Computed values

MgAlO₅P(110) slab (P2₁/c), outermost layer O, subsurface O, O and P by r2SCAN meta-GGA → E_surf 1.62 J/m^2
HfNb2TiO8 (C2), neutral O vacancy (next to 2 Nb and 1 Ti), 36-atom cell by GGA-PBEsol (remark: doubtful) → net magnetic moment of the simulation cell (spin only) 1.04 Bohr magnetons
BaRuO4 (I41/a) by GGA-PBEsol (remark: not the ground state) → average volume per atom 16.4 Å³ per atom
Rh₂MnO₄(100) slab (Fd-3m), outermost layer half a plane of Mn, subsurface 2 O, from the bulk band edges by HSE06 hybrid DFT → surface EA 2.54 eV
CuMn₂As₂O₈ (P-1) by r2SCAN+U → G 29.3 GPa, Young's modulus (Y) 77.2 GPa, negative ratio of transverse to axial strain 0.32, density ρ 4.53 g/cm³, inverse volume compressibility 59.0 GPa, universal anisotropy index A^U 2.2
orthorhombic SnCa₂, Yb(Ca) defect, on the 4c site with fractional coordinates (0.16, 0.25, 0.57) by r2SCAN with HSE06 band edges → N_unpaired (q = +1) 1, N_unpaired (q = 0) 0.00
Cu₄SrP₃ (P4/mmm) by r2SCAN meta-GGA → compression modulus 105 GPa
AlTiPd₂ (P4/mmm) by r2SCAN meta-GGA → calculated electronic band gap 0.00 eV